Calculated properties

C3 Cr4 Ge3 Zr2 [C2/c] was studied in r2SCAN meta-GGA, where its product of resistivity and electron mean free path along the least favourable axis equals 36.3 ×10⁻¹⁶ Ω m².
Ag1 Pd2 [I4/mmm] was studied in r2SCAN meta-GGA, where its product of resistivity and electron mean free path along the least favourable axis equals 13.6 ×10⁻¹⁶ Ω m².
Within r2SCAN meta-GGA, SrCuAlSi2 [I-4m2] is found to have a product of resistivity and electron mean free path along the least favourable axis of 37.3 ×10⁻¹⁶ Ω m².
Cu2 In3 La3 [P-62m] was studied in r2SCAN meta-GGA, where its product of resistivity and electron mean free path along the least favourable axis equals 36.8 ×10⁻¹⁶ Ω m².
Within r2SCAN meta-GGA, Cu2 Pt2 Ta1 [C2/m] is found to have a product of resistivity and electron mean free path along the least favourable axis of 49.5 ×10⁻¹⁶ Ω m².
Within r2SCAN meta-GGA, Au2 Ga2 Sr1 Y1 [P-3m1] is found to have a product of resistivity and electron mean free path along the least favourable axis of 21.7 ×10⁻¹⁶ Ω m².
Within r2SCAN meta-GGA, Au3 Ca2 Zn5 [P-4m2] is found to have a product of resistivity and electron mean free path along the least favourable axis of 23.8 ×10⁻¹⁶ Ω m².
CaW2Al4 [I4/mmm] was studied in r2SCAN meta-GGA, where its product of resistivity and electron mean free path along the least favourable axis equals 19.9 ×10⁻¹⁶ Ω m².
Within r2SCAN meta-GGA, Nb1 Ti3 [Amm2] is found to have a product of resistivity and electron mean free path along the least favourable axis of 16.3 ×10⁻¹⁶ Ω m².
Ge3SbSe6 [P21/m] was studied in r²SCAN+rVV10, where its product of resistivity and electron mean free path along the least favourable axis equals 943 ×10⁻¹⁶ Ω m².
Within r2SCAN meta-GGA, Ta4 Ti4 W3 [C2/m] is found to have a product of resistivity and electron mean free path along the least favourable axis of 23.1 ×10⁻¹⁶ Ω m².
Al1 Hf3 Sc2 [Cmmm] was studied in r2SCAN meta-GGA, where its product of resistivity and electron mean free path along the least favourable axis equals 20.2 ×10⁻¹⁶ Ω m².
Ca2 Pd2 Sb1 [C2/c] was studied in r2SCAN meta-GGA, where its product of resistivity and electron mean free path along the least favourable axis equals 41.2 ×10⁻¹⁶ Ω m².
Within r2SCAN meta-GGA, Mo2 N6 Y3 [I4/mmm] is found to have a product of resistivity and electron mean free path along the least favourable axis of 94.9 ×10⁻¹⁶ Ω m².
Within r2SCAN meta-GGA, Ce1 Cu1 Ga3 [I4mm] is found to have a product of resistivity and electron mean free path along the least favourable axis of 25.4 ×10⁻¹⁶ Ω m².
Within r2SCAN meta-GGA, Pd9CuSb2 [P4/mmm] is found to have a product of resistivity and electron mean free path along the least favourable axis of 19.9 ×10⁻¹⁶ Ω m².
Within r2SCAN meta-GGA, Ag2 Au8 Sn1 [C2/m] is found to have a product of resistivity and electron mean free path along the least favourable axis of 15.4 ×10⁻¹⁶ Ω m².
Co6 Ga5 [C2/m] was studied in r2SCAN meta-GGA, where its product of resistivity and electron mean free path along the least favourable axis equals 28.2 ×10⁻¹⁶ Ω m² and its current spin polarisation P equals 89 %.
Bi2 Cd1 [C2/m] was studied in r²SCAN+rVV10, where its product of resistivity and electron mean free path along the least favourable axis equals 19.2 ×10⁻¹⁶ Ω m².
Within r2SCAN meta-GGA, La4Zn2Al [R-3m] is found to have a product of resistivity and electron mean free path along the least favourable axis of 42.2 ×10⁻¹⁶ Ω m².
Within r2SCAN meta-GGA, Ag1 Pt2 Zr1 [P4/mmm] is found to have a product of resistivity and electron mean free path along the least favourable axis of 26.3 ×10⁻¹⁶ Ω m².
Within r2SCAN meta-GGA, ScMg2Rh3 [P-3m1] is found to have a product of resistivity and electron mean free path along the least favourable axis of 10.7 ×10⁻¹⁶ Ω m².
Ir1 Ni6 V1 [Amm2] was studied in r2SCAN meta-GGA, where its product of resistivity and electron mean free path along the least favourable axis equals 13.9 ×10⁻¹⁶ Ω m² and its current spin polarisation P equals 3 %.
Co2 Hf3 Zn3 [P-62m] was studied in r2SCAN meta-GGA, where its product of resistivity and electron mean free path along the least favourable axis equals 17.2 ×10⁻¹⁶ Ω m².
B2 C2 Dy1 [P4/mbm] was studied in r2SCAN meta-GGA, where its product of resistivity and electron mean free path along the least favourable axis equals 15.5 ×10⁻¹⁶ Ω m².
Within r2SCAN meta-GGA, Cu6 Sb4 Sr1 [P-6] is found to have a product of resistivity and electron mean free path along the least favourable axis of 20.8 ×10⁻¹⁶ Ω m².
Al1 La1 Pt1 Si2 [I4mm] was studied in r2SCAN meta-GGA, where its product of resistivity and electron mean free path along the least favourable axis equals 25.5 ×10⁻¹⁶ Ω m².
Ce2 Ge5 Rh3 [Ibam] was studied in r2SCAN meta-GGA, where its product of resistivity and electron mean free path along the least favourable axis equals 42.2 ×10⁻¹⁶ Ω m² and its current spin polarisation P equals 2 %.
Within r2SCAN meta-GGA, Cr1 Mo3 V6 [P21/m] is found to have a product of resistivity and electron mean free path along the least favourable axis of 11.8 ×10⁻¹⁶ Ω m² and a current spin polarisation P of 18 %.
Within r2SCAN meta-GGA, Al8 Pd3 Y3 [Immm] is found to have a product of resistivity and electron mean free path along the least favourable axis of 30.6 ×10⁻¹⁶ Ω m².
Cr2 Ni9 V1 [P4/mmm] was studied in r2SCAN meta-GGA, where its product of resistivity and electron mean free path along the least favourable axis equals 31.5 ×10⁻¹⁶ Ω m² and its current spin polarisation P equals 40 %.
Within r2SCAN meta-GGA, Al1 Co2 In1 Mn2 Ni2 [P-4m2] is found to have a product of resistivity and electron mean free path along the least favourable axis of 14.4 ×10⁻¹⁶ Ω m² and a current spin polarisation P of 94 %.